According to MACE-MPA-0 (machine-learned potential), Pt2Si in I4/mmm (+0.5% biaxial strain in the (001) plane) (remark: doubtful) has a strain energy per atom of 0.489 meV atom⁻¹ and a direction-averaged in-plane stress σip (positive for tension) of 1.009 GPa.

At the PBEsol level, ordered In₀.₅Sc₀.₅N in P4̄m2 shows a conduction-band effective mass of 0.27 m_e.

According to r2SCAN, CaNi₂Si₂ in I4/mmm has a smallest principal plasma frequency of 5.42 eV, a maximum plasma frequency over all directions of 5.48 eV, a root-mean-square band velocity at EF of 5.67 10⁵ m/s, a product of bulk resistivity and electron mean free path of 9.6 10⁻¹⁶ Ω m², a ρλ figure of merit along the optimum axis of 8.9 10⁻¹⁶ Ω m² and a resistivity–mean free path product along the least favorable axis of 11.4 10⁻¹⁶ Ω m².

At the r2SCAN level, Mn5AlGe2B in Cmcm shows a largest site-resolved magnetic moment of 2.88 μB, a magnetisation μ0M of 1.41 T, an absolute spin polarisation at the Fermi level of 52 % and an energy gain of the FM state over the most stable alternative spin configuration of 17 meV per magnetic atom.

At the r2SCAN level, the (010) surface of Ba3NiCu2 in Cmcm (no spin) shows a work function φ of 2.22 eV.

According to r2SCAN, K₂NaRhF₆ in Fm3̄m has a conduction-band effective mass of 2.03 m_e.

According to PBE, AgI3 in R-3m has a calculated VBM–CBM gap of 0.12 eV.

According to GW (G0W0 from PBE), calcite-type scandium orthoborate (+3.6% shear strain between [0001] and [1-100]) has a calculated smallest direct gap of 6.994 eV.

At the PBE level, K₈Te₇ in P6̄m2 shows a calculated minimum direct band gap of 0.80 eV.

According to r2SCAN, CsK2TaS4 in Cmc21 has a magnetization M of 0.00 Bohr magnetons per atom.

According to r2SCAN+rVV10, ordered HfSe₁.₅S₁.₅ in Pm has a crystallographic density Dx of 6.58 g/cc, an energy relative to competing phases of 11 meV atom⁻¹ and a cohesive energy (E_coh) of 5.14 eV per atom.

At the r2SCAN level, TiFeAs in P4/nmm shows a magnetization M of 0.00 Bohr magnetons per atom.

At the RPBE level, Ti₂CGe MAX phase (+0.75% uniaxial strain along [0001]) (remark: doubtful) shows a mean density of states in a window of roughly ±0.2 eV centred on EF of 0.428 states/eV per atom.

At the GW (G0W0 from PBE) level, 2H-YCuO₂ in P6₃/mmc shows a calculated smallest direct gap of 3.745 eV.

When Li2WO4 (R-3) is measured, the optical gap is 4.1 eV (direct allowed Tauc fit, UV-Vis Kubelka-Munk Tauc plot). At the r2SCAN+rVV10 level, dilithium tungstate-IV shows a calculated VBM–CBM gap of 4.19 eV.

According to PBEsol, Pb2SnSTe2 in P-3m1 has an E_f of -0.39 eV per atom.